Calculated properties

| compound | symmetry | system | functional | Sommerfeld parameter γ [mJ/(mol K²)] |
|---|---|---|---|---|
| FeCoC | P2$_1$2$_1$2 | 2 + 2 superlattice | PBEsol+DMFT | 19.431 |